First-principles data

[HSE06+D3] thallous telluride (Tl₂Te) (R3̄m): net magnetisation per formula unit = 0.00 μ_B
[r2SCAN+rVV10] Sn₃La₆I₂Cl₄ (P3̄m1): magnetic moment = 0.00 μB per formula unit
[r2SCAN] Sn₂RuEr₂SiTe (P4/nmm) (remark: 4f moments left out): total magnetic moment per formula unit = 0.00 μB
[r2SCAN] Co₃NiS₄ (C2): magnetic moment = 1.00 μB per formula unit
[PBEsol] TiCuLa₂O₆ (Fm3̄m) (remark: another spin order may be lower): magnetic moment = 1.0 μB per formula unit
[PBEsol+SOC] CrBiF₆ (R3̄): magnetic moment per formula unit = 3.00 μB
[r2SCAN] HoPb₂NaO₆ (Pmc2₁) (remark: 4f moments left out): total spin moment per formula unit = 0.00 μB
[r2SCAN] CuRbTe₃ (P2₁/c): net magnetisation per formula unit = 0.00 μ_B